DFT results

| Crystal | Symmetry | Case | Functional | Remark | Result |
|---|---|---|---|---|---|
| Mg4Pt3H5 | I4mm | spin-orbit: if heavy | Eliashberg theory (on r2SCAN's linear response, with PBEsol's spin-orbit correction) | - | isotropic Eliashberg Tc (r2SCAN, SOC-corrected where applicable) 0.0 K; Tc (anisotropic Eliashberg, r2SCAN, any SOC correction included) 0.0 K; EPC constant λ 0.25; logarithmically averaged phonon energy ħω_log 26.8 meV; γ (r2SCAN, with SOC correction if any) 5.11 mJ/(mol K²); λ⟨ω²⟩ (r2SCAN, with any SOC correction) 1274 meV² |
| CsRbAu2O4 | Amm2 | - | SevenNet-0 (machine-learned potential) | without LO-TO splitting | highest-frequency Γ mode without LO–TO splitting 549 cm^-1 |
| YCe2LaP4 | P2/m | - | r2SCAN | - | net magnetization 0.21 μB per atom |
| AuFe2RbBr8 | P-1 | - | r2SCAN+U+rVV10 | - | mh* (14° from b*) 4.4 m0; effective mass of holes at 11° to the a-axis 14 m0; effective mass of holes at 3° to the ab-plane normal 48 m0 |
| ZrCe3Rb3S8 | R-3m | - | r2SCAN+rVV10 | - | electron DOS mass mde 0.69 m0; NC (300 K) 1.4e+19 per cm³; energy difference from the first conduction band to the next with the same spin 0.25 eV; separation between Ec↑ and Ec↓ 0.03 eV; mdh* 17 m0; Nv at 300 K 1.8e+21 per cm³ |
| Bi3KO4Br2 | Amm2 | - | r2SCAN | - | electron DOS mass mde 1.0 m0; NC (300 K) 2.5e+19 per cm³; gap to the next-higher conduction band 0.84 eV; hole mass 2.3 m0; mdh* 8.2 m0; Nv at 300 K 5.9e+20 per cm³ |
| Ga4Ag4Mg5 | I4/m | - | r2SCAN | - | reflectance at 450 nm 81 %; reflectance at 550 nm 80 %; reflectance at 633 nm 79 %; reflectance at 650 nm 79 % |
| In5As3S3 | Pmm2 | for T = 300 K | r2SCAN+rVV10 | - | 50% thermal conductivity accumulation frequency at 100 nm grain size 43 cm^-1; 90% thermal conductivity accumulation frequency at 100 nm grain size 106 cm^-1 |